First-principles data

formula & space group & system & method & remark & result \\
\hline
Hg3CdS4 (110) & I-42m & terminated by HgCdS2 over Hg2S2, from the bulk band edges & r2SCAN+rVV10 & - & CBM depth below vacuum 5.7 eV \\
CaSc2O4 & Cmcm & Ca vacancy defect & r2SCAN with HSE06 band edges & - & ZPL (e⁻ capture at q = -1) 3.11 eV; Franck-Condon shift d_FC for capture of an electron by a center of charge -1 1.18 eV; ⟨ħω⟩ (e⁻ capture, initial q = -1) 56 meV; lower-bound Huang-Rhys factor for capture of an electron by the defect with charge -1 21.0; classical NMP barrier (e⁻ capture, initial charge state -1) 0.79 eV; E_em (radiative e⁻ capture, initial charge -1) 1.93 eV \\
GdB12 & Fm-3m & - & r²SCAN & - & incompressibility 221 GPa \\
Ca3Cu4Sn4 & C2/m & - & r²SCAN & - & Drude plasma energy ħΩ_p 4.25 eV; root mean square (RMS) electron velocity on the Fermi surface 5.92 ×10⁵ m/s; resistivity–mean free path product (ρλ) 17.0 ×10⁻¹⁶ Ω m²; lowest free-carrier plasma energy 3.18 eV; ħω_p (max) 5.08 eV; ρλ product along the best axis 11.9 ×10⁻¹⁶ Ω m² \\
C8H8BF2LiN2O4 (110) & P2_1/m & terminated by F over H (out of CH2), BO (out of BOF), F (out of NF), C, H, COH (out of COH3), CO (out of COH) and C2H and, on the other side, terminated by H (out of COH) over 2 H (out of COH3), N (out of NF), C, F, C, CH (out of CH2), CH2, C, BO (out of BOF) and C & r2SCAN+rVV10 & - & average surface energy 0.22 J/m²; occupied surface-state level above the bulk VBM 0.95 eV; energy of the lowest unoccupied surface state below the CBM 0.67 eV; isotropic part of the mean tensile surface stress 0.0 N/m \\
AgAu5Zn2 & Immm & - & r²SCAN & - & absorptive part ε_2 of the interband dielectric function averaged from 800 to 2500 nm 30 \\
RbLiTiCl6 & P312 & - & HSE & - & computed smallest direct band-gap energy E_g,dir 3.70 eV; computed E_g (with SOC) 3.67 eV \\
CsAuTeSe2 (001) & C2/c & 14.5 Å thick film & OFR2 & - & surface ionization energy 4.7 eV \\
Y6Si2Te3Se & C2/m & - & r2SCAN+rVV10 & - & avg. Bader charge (Y) 1.71 e; avg. Bader charge (Si) -2.20 e; avg. Bader charge (Te) -1.43 e; avg. Bader charge (Se) -1.57 e \\
Y3MnPd12 & P4/mmm & - & r²SCAN & - & avg. Bader vol. (Y) 13.1 Å3; avg. Bader vol. (Mn) 11.2 Å3; avg. Bader vol. (Pd) 17.9 Å3 \\
amorphous Al50N50 & - & Hf dopant on an Al site & HSE & this method missed its lab check in oxides; a learned potential made the glass & spread (1σ) across sites of the vertical defect level above E_v for charge 0 to +1 0.42 eV \\
BaPdSi & P2_13 & - & r²SCAN & - & shortest Pd–Si distance 2.40 Å; shortest Ba–Pd distance 3.11 Å \\